According to Stillinger-Weber (force field), rhombohedral ordered Cd0.6Zn0.4S0.2Se0.8 in R3m, #160 has a shear modulus (Hill average) of 31.88 GPa, a Young's modulus (Hill average) of 81.33 GPa, an elastic constant C11 of 113.7 GPa, an elastic constant C12 of 41.09 GPa, an elastic constant C13 of 33.88 GPa and an elastic constant C33 of 100.5 GPa.
According to GFN1-xTB (tight binding), Al5As4Sb in I-4 has a shear modulus (Hill average) of 25.99 GPa, a Young's modulus (Hill average) of 69.17 GPa, an elastic constant C11 of 96.75 GPa, an elastic constant C12 of 50.25 GPa, an elastic constant C13 of 57.42 GPa and an elastic constant C33 of 89.31 GPa.
At the GGA-PBEsol level, orthorhombic B3P2Sb in Imm2, #44 shows a shear modulus (Hill average) of 128.7 GPa, a Young's modulus (Hill average) of 297.7 GPa, a Poisson's ratio (Hill average) of 0.156, a Vickers hardness (empirical estimate) of 19.44 GPa and a longitudinal speed of sound in a polycrystal of 8.408 km/s.
According to GGA-PBEsol, trigonal CsSiO6I in P312, #149 has a shear modulus (Hill average) of 31.53 GPa, a Young's modulus (Hill average) of 81.35 GPa, an elastic constant C11 of 189.6 GPa, an elastic constant C12 of 75.57 GPa and an elastic constant C13 of 17.53 GPa.
According to GGA-PBEsol, hexagonal YN (yttrium mononitride) in P6_3/mmc, #194 has a shear modulus (Hill average) of 52.20 GPa, a Young's modulus (Hill average) of 139.1 GPa, an elastic constant C11 of 182.7 GPa, an elastic constant C12 of 146.5 GPa and an elastic constant C13 of 71.88 GPa.
According to EAM (force field), monoclinic intermetallic Co6AgCu in C2/m, #12 has a shear modulus (Hill average) of 46.50 GPa, a Young's modulus (Hill average) of 126.6 GPa, a Poisson's ratio (Hill average) of 0.361, a longitudinal speed of sound in a polycrystal of 4.875 km/s, a transverse speed of sound in a polycrystal of 2.273 km/s and an elastic Debye temperature of 331.8 K.
According to SevenNet-0 (machine-learned potential), rhombohedral In7NP3As3 in R3m, #160 has a shear modulus (Hill average) of 18.68 GPa, a Young's modulus (Hill average) of 49.97 GPa, an elastic constant C11 of 82.23 GPa, an elastic constant C12 of 41.22 GPa, an elastic constant C13 of 31.23 GPa and an elastic constant C33 of 88.74 GPa.